Sr2TlPoO6 (P-1, #2)
functional: r2SCAN meta-GGA
unit-cell volume: 304.0 Å³
number of atoms in the cell: 20